Simulation summary

According to r2SCAN, orthorhombic VWAl [No. 63] has a real part ε_1 of the complex permittivity for 633 nm light of 5.2 and an imaginary permittivity ε″ at 633 nm of 29. At the r²SCAN with HSE06 band edges level, Sb replacing Sn in orthorhombic Ga4SnO7 [No. 31] (remark: further charges may be stable) shows a number of unpaired electrons in the +1 charge state of 0.00, a number of unpaired electrons in the 0 charge state of 1 and a number of unpaired electrons in the -1 charge state of 0.00. According to r2SCAN, Y4AsP2 [Cmcm] has a partial DOS of Y 4d states at E_F per eV and Y atom of 0.72, a partial DOS of As 4s states at E_F per eV and As atom of 0.006, a partial DOS of As 4p states at E_F per eV and As atom of 0.051 and a partial DOS of P 3p states at E_F per eV and P atom of 0.054. At the r²SCAN+rVV10 level, triclinic C16H18N4Na2O12V2 [No. 2] shows an effective hole mass along a direction 14 degrees from the crystallographic b axis of 0.50 m_0 and an effective mass of holes at 24° to the a-axis of 9.3 m_0. At the r²SCAN+rVV10 level, the Co2MnSi(111)/NaYS2(0001) interface shows a minimum atom–atom distance between film and substrate of 2.33 Å. According to r2SCAN, rhombohedral Cs4EuMg3F12 [No. 166] has a μ_Eu of 6.74 μ_B. According to r²SCAN+SOC, tetragonal Y2CoPt [No. 123] (lattice fixed to that of Y2CoNi) has a D(E) averaged from about 0.2 eV below to about 0.2 eV above E_F of 0.407 states/eV per atom, a maximum local spin moment of 1.437 μ_B and a largest orbital moment magnitude on any atom of 0.053 μ_B. According to rev-vdW-DF2+U, CuAlTe2 [Pm] (remark: doubtful) has an electron band mass of 0.20 m_0. At the MS-B86bl level, trigonal MgInVCl6 [No. 149] shows a net magnetization of 0.22 μB per atom. According to r²SCAN+rVV10, C8H7NO2S [P21/c] has an average Bader volume per C atom of 11.1 Å^3, an average Bader volume per H atom of 6.4 Å^3, an average Bader volume per O atom of 18.3 Å^3, an average Bader volume per N atom of 21.7 Å^3 and an average Bader volume per S atom of 6.5 Å^3. At the r2SCAN level, monoclinic CaGe(PO4)2 [No. 15] shows an electron band mass of 0.73 m_0. According to r2SCAN, monoclinic SrYNiSe3 [No. 12] has an average Bader volume per Sr atom of 19.4 Å^3, an average Bader volume per Y atom of 14.8 Å^3, an average Bader volume per Ni atom of 14.5 Å^3 and an average Bader volume per Se atom of 32.4 Å^3.